Within r2SCAN meta-GGA, CuV2O6 in P-1 (+1% uniaxial strain along [001], other dimensions held) is found to have a lowest zone-center optical phonon frequency (negative if imaginary) of 104.5 cm-1. Within HSE06+D3, rhombohedral ZnIn2S4 in #160 (+1% isotropic strain within the (0001) plane) is found to have a lowest zone-center optical phonon frequency (negative if imaginary) of 37.25 cm-1. LuHBrI in #186 was studied in r2SCAN+D3(BJ), where its lowest zone-center optical phonon frequency (negative if imaginary) equals 14.13 cm-1. RhAlBr6 in #5 was studied in r2SCAN+D3(BJ), where its lowest zone-center optical phonon frequency (negative if imaginary) equals 75.75 cm-1. AgAlS2 in #166 was studied in r2SCAN meta-GGA, where its lowest zone-center optical phonon frequency (negative if imaginary) equals 67.23 cm-1. CdSe in #152 was studied in BLYP, where its lowest zone-center optical phonon frequency (negative if imaginary) equals 15.36 cm-1. Ba2Y2O5 in #12 was studied in r2SCAN meta-GGA, where its lowest zone-center optical phonon frequency (negative if imaginary) equals 86.55 cm-1, its Tr(κ_L)/3 at 300 K equals 4.778 W/(m K) and its isotopically pure lattice thermal conductivity κ_pure at 300 K, averaged over x, y and z equals 4.786 W/(m K). Within SevenNet-l3i5 (machine-learned potential), CaNiSn in #129 is found to have a lowest zone-center optical phonon frequency (negative if imaginary) of -49.08 cm-1.